Simulation summary

Task: estimate the r2SCAN+U result for Ca3Cr3P4O16 [P-1].
Answer: elastic stiffness C11 181 GPa, elastic stiffness C12 46.6 GPa, elastic stiffness C13 46.9 GPa, elastic stiffness C22 117 GPa, elastic stiffness C23 53.4 GPa and elastic stiffness C33 128 GPa